First-principles data

hexagonal ZrNbGa (space group P6₃/mmc, no. 194), double counting: fixed, bands: r2scan, kelvin: 600 by r2SCAN+DMFT at 600 K with a fixed double counting -> smaller of the magnetic-ion shares of the valence and conduction band edge states in DMFT, taken as 0 when no gap exists or a wide band sets it 0.00 %, electronic heat capacity coefficient by DMFT 3.318 mJ/(mol K²)